Simulation summary

Ni$_7$Pd$_3$ (C2/m), (100) facet, 6.4 Å film / HSE (remark: doubtful: the cells may be in different spin or electronic states, so their differences needn't come from the stated change) / density of states N(E) averaged over approximately E$_F$ ± 0.2 eV 0.245 states/eV per atom / spin polarization P close to the Fermi level -2.44 % / maximum local spin moment 1.218 μ_B
LiNbCoAl (P-43m) / LAK / computed E$_{gap}$ 0.00 eV
AlGaB$_2$N$_4$ (Amm2), -1.6% biaxial strain in the (001) plane / GGA-PBEsol (remark: without LO-TO splitting) / highest Γ-point phonon frequency 962 cm⁻¹
Cr$_5$AlSe$_8$ (F$\bar{4}$3m), at 600 K / r²SCAN / frequency at which the normalised accumulated lattice thermal conductivity for 100 nm crystallites reaches 50% 54 cm⁻¹ / frequency at which the normalised accumulated lattice thermal conductivity for 100 nm crystallites reaches 90% 120 cm⁻¹
Pb$_3$Ge$_5$Se$_2$Te$_6$ (Cm) / PET-OMat-S (machine-learned potential) / atomic volume 30.2 A^3/atom
Ga$_2$Pd$_3$Ba (P6/mmm), neutral Ga vacancy (V$_{Ga}$), 36-atom cell / HSE / density of states N(E) averaged over approximately E$_F$ ± 0.4 eV 0.251 states/eV per atom
monoclinic zinc metasilicate pyroxene, Li substitutional on Zn (Li$_{Zn}$), site 4e at 0 0.77 0.25 / r2SCAN with HSE06 band edges (remark: further charges may be stable) / acceptor ionization energy (-/0) 1.55 eV / charge-state transition level (-/0) under the CBM 4.00 eV
CaBi$_2$O$_7$B$_2$ (Pnma) / r2SCAN+rVV10 / a-axis hole mass m$_h$,a 0.53 m₀ / hole effective mass along [010] 1.1 m₀ / hole effective mass along c 1.7 m₀